Calculated properties

r2SCAN gives interstitial N in TaW7 [Im-3m] a volume that one added N atom takes up of 8.8 Å³ and a change of the cell's net moment with one N atom added of 0.00 μB.